{"formula": "amorphous Bi67W33 oxide", "xc": "r2SCAN+rVV10", "remark": "a learned potential made the glass; the cells have voids; this method failed its lab check; its conductivities tend to be low", "thermal diffusivity a (T = 300 K) [mm²/s]": 0.220}